Computed values

According to r2SCAN+U, FeSc3O6 [C2/c] has a density of 4.13 g/cm³ and an energy above competing phases of 24 meV/atom.

At the r2SCAN+rVV10 level, tetragonal CuAlS₂(101) deposited on monoclinic BiO₂(100) shows a work of separation of 0.74 J/m², a shortest distance across of 1.86 Å and an interface dipole of 1.36 eV.

According to r2SCAN + spin-orbit coupling, IrP2 [P21/c] (remark: The undoped crystal's own electrons and holes change the coefficient by 10 μV/K or more up to 10¹⁹ per cm³ at 900 K, and the second set's often at heavier doping and lower temperature too. Those values hang on the gap, and on giving electrons and holes the same relaxation time. r2SCAN usually makes a gap too narrow. HSE06 gives these bands a gap of 1.17 eV) has a undoped conductivity over relaxation time (best conducting, 600 K) of 0.0057 ×10¹⁸ per Ω m s, a undoped conductivity over relaxation time (best conducting, 900 K) of 0.12 ×10¹⁸ per Ω m s, a undoped conductivity over relaxation time (second, 600 K) of 0.0048 ×10¹⁸ per Ω m s, a undoped conductivity over relaxation time (second, 900 K) of 0.098 ×10¹⁸ per Ω m s, a undoped conductivity over relaxation time (third, 600 K) of 0.0044 ×10¹⁸ per Ω m s and a undoped conductivity over relaxation time (third, 900 K) of 0.098 ×10¹⁸ per Ω m s.

According to r2SCAN with HSE06 band edges, the interface between Ca and ZnO(0001) (remark: this method failed its lab check) has an electron barrier of 0.13 eV and a hole barrier of 2.37 eV.

As measured, Xe (solid) has a band gap of 9.3 eV (solid, at zero pressure). According to DSH, Xe [Im-3m] has a theoretical band gap of 10.3 eV.

According to r2SCAN + spin-orbit coupling, negative charge carriers (e⁻) in Ag₂TeF₆ [P4₂/mnm] has a highest power factor over relaxation time (300 K) of 20 ×10¹⁰ W/(m K² s), a highest power factor over relaxation time (600 K) of 31 ×10¹⁰ W/(m K² s) and a highest power factor over relaxation time (900 K) of 34 ×10¹⁰ W/(m K² s).

According to DD-RSH-CAM, a H interstitial (Hᵢ) in ordered Mg₀.₇₅Zn₀.₂₅O [Cm] has a transition level above valence band (+1/-1) of 5.35 eV and a transition level below conduction band (+1/-1) of 1.05 eV.

According to r2SCAN shifted to the HSE06 gap + spin-orbit coupling, RbUO₃F [P2₁/m] has an onset of direct absorption at 1 per μm of 3.45 eV, a theoretical onset above band gap of 0.03 eV, an onset of direct absorption at 10 per μm of 3.87 eV, a direct absorption at 589 nm of 0.00 per μm and an efficiency of an ideal solar cell 0.5 μm thick by direct absorption of 1.3 %.

In the lab, CaAl2 (Fd-3m) shows a formation enthalpy of -100 kJ/mol. At the SCAN level, C15 CaAl₂ [Fd-3m] shows an energy of formation of -0.3 eV/atom.

At the r2SCAN level, Sc₆InP₂Se₃ [C2/m] shows an interband ε2 (0.5 eV) of 31, an interband ε2 (0.75 eV) of 20, an interband ε2 (1 eV) of 18, an interband ε2 (1.25 eV) of 16, an interband ε2 (1.5 eV) of 14 and an interband ε2 (2 eV) of 9.7.

According to r2SCAN+rVV10, Rb2NiPt2S4 [Fmmm] has an electrons per atom (filled shells, S 3p) of 4.7 and a band centre from the valence band top (filled shells, S 3p) of -3.93 eV.

According to r2SCAN+U, AgFe(SeO4)2 [C2/m] has a net moment of 0.0 μB/atom.

According to LDA, the M-YTaO₄(110) surface (film thickness 4.7 Å) (remark: doubtful: it includes the strain energy of another functional's geometry) has a surface energy of 1.3 J/m2.

According to HSE06, pseudobrookite CoTi₂O₅ has a theoretical least direct gap of 3.18 eV.

At the r2SCAN level, SrRhOsO6 [P312] shows an energy above hull of 13 meV/atom, a cohesive energy of 5.18 eV/atom, a density of 6.37 g/cm³ and a formation energy with spin-orbit coupling of -1.587 eV/atom.

At the r2SCAN+rVV10 level, LaZrSb [I4/mmm] shows a net moment of 0.0 μB/atom.